{"compound": "NiCs2GeBr6", "space_group": "Fm-3m", "method": "r2SCAN+U+rVV10", "VB1–VB2 splitting in the spin channel of the VBM [eV]": 0.44}
{"compound": "PtNiO3", "space_group": "R-3", "method": "r2SCAN+U", "VB1–VB2 splitting in the spin channel of the VBM [eV]": 0.00}
{"compound": "K2UCl6", "space_group": "P-1", "method": "r2SCAN+U", "VB1–VB2 splitting in the spin channel of the VBM [eV]": 0.04, "energy distance to the opposite-spin VBM [eV]": 1.49}
{"compound": "K4O2Br3", "space_group": "C2/c", "method": "r2SCAN+rVV10", "VB1–VB2 splitting in the spin channel of the VBM [eV]": 0.00, "energy distance to the opposite-spin VBM [eV]": 0.45}
{"compound": "NpMnLi2Cl8", "space_group": "P2/m", "method": "r2SCAN+U+rVV10", "VB1–VB2 splitting in the spin channel of the VBM [eV]": 0.16}
{"compound": "Mn2CaSrO6", "space_group": "I-42m", "method": "r2SCAN+U", "VB1–VB2 splitting in the spin channel of the VBM [eV]": 0.00}
{"compound": "V4FeO12", "space_group": "P1", "method": "r2SCAN+U", "VB1–VB2 splitting in the spin channel of the VBM [eV]": 0.06}
{"compound": "Hg2CuTeO6", "space_group": "C2/m", "method": "r2SCAN", "VB1–VB2 splitting in the spin channel of the VBM [eV]": 0.17}
{"compound": "CuBiAgF6", "space_group": "C2/c", "method": "r2SCAN", "VB1–VB2 splitting in the spin channel of the VBM [eV]": 0.13}
{"compound": "AlFe2YSr2O7", "space_group": "Ima2", "method": "r2SCAN+U", "VB1–VB2 splitting in the spin channel of the VBM [eV]": 0.16}
{"compound": "Eu(OH)Br·2H2O", "space_group": "P4/nmm", "method": "r2SCAN+rVV10", "VB1–VB2 splitting in the spin channel of the VBM [eV]": 0.00}
{"compound": "CrAgP2O7", "space_group": "P21/c", "method": "r2SCAN+U", "VB1–VB2 splitting in the spin channel of the VBM [eV]": 0.00}
{"compound": "TaRhMnO6", "space_group": "P42nm", "method": "r2SCAN+U", "VB1–VB2 splitting in the spin channel of the VBM [eV]": 0.00}
{"compound": "K2F3", "space_group": "Imma", "method": "r2SCAN", "VB1–VB2 splitting in the spin channel of the VBM [eV]": 0.00, "energy distance to the opposite-spin VBM [eV]": 0.00}
{"compound": "TiFeCs2S4", "space_group": "Fddd", "method": "r2SCAN+rVV10", "VB1–VB2 splitting in the spin channel of the VBM [eV]": 0.50}
{"compound": "C32H28N6NiO4", "space_group": "P-1", "method": "r2SCAN+rVV10", "VB1–VB2 splitting in the spin channel of the VBM [eV]": 0.51, "energy distance to the opposite-spin VBM [eV]": 0.52}
{"compound": "NiCl2·6H2O", "space_group": "C2/m", "method": "r2SCAN+U+rVV10", "VB1–VB2 splitting in the spin channel of the VBM [eV]": 0.16}
{"compound": "Os2La3O10", "space_group": "C2/m", "method": "r2SCAN", "VB1–VB2 splitting in the spin channel of the VBM [eV]": 0.12}
{"compound": "PuCu2Na2S4", "space_group": "C2/m", "method": "r2SCAN", "VB1–VB2 splitting in the spin channel of the VBM [eV]": 0.07}
{"compound": "PdHg2Cs3F9", "space_group": "P-3m1", "method": "r2SCAN", "VB1–VB2 splitting in the spin channel of the VBM [eV]": 0.28}
{"compound": "V2MgO4", "space_group": "P1", "method": "r2SCAN+U", "VB1–VB2 splitting in the spin channel of the VBM [eV]": 0.01}
{"compound": "PuU3Rb4S12", "space_group": "Im-3m", "method": "r2SCAN+rVV10", "VB1–VB2 splitting in the spin channel of the VBM [eV]": 0.00}
{"compound": "InCoTlF6", "space_group": "C2/m", "method": "r2SCAN+U", "VB1–VB2 splitting in the spin channel of the VBM [eV]": 0.11}
{"compound": "KAcCoO4", "space_group": "P21/m", "method": "r2SCAN+U", "VB1–VB2 splitting in the spin channel of the VBM [eV]": 0.00}
{"compound": "CrTaF6", "space_group": "Fm-3m", "method": "r2SCAN+U", "VB1–VB2 splitting in the spin channel of the VBM [eV]": 0.00}
{"compound": "Fe2AgI2Br6", "space_group": "P-1", "method": "r2SCAN+U+rVV10", "VB1–VB2 splitting in the spin channel of the VBM [eV]": 0.01}
{"compound": "FeTl3Na3O8", "space_group": "C2/m", "method": "r2SCAN", "VB1–VB2 splitting in the spin channel of the VBM [eV]": 0.42}
{"compound": "MnSe", "space_group": "P4/nmm", "method": "r2SCAN+rVV10", "VB1–VB2 splitting in the spin channel of the VBM [eV]": 0.54}
{"compound": "CaEu4F10", "space_group": "Immm", "method": "r2SCAN", "VB1–VB2 splitting in the spin channel of the VBM [eV]": 0.00}
{"compound": "hexagonal FeTmO3", "space_group": "P63cm", "method": "r2SCAN+U", "VB1–VB2 splitting in the spin channel of the VBM [eV]": 0.00}
{"compound": "MnSr2O4", "space_group": "P21/c", "method": "r2SCAN+U", "VB1–VB2 splitting in the spin channel of the VBM [eV]": 0.00}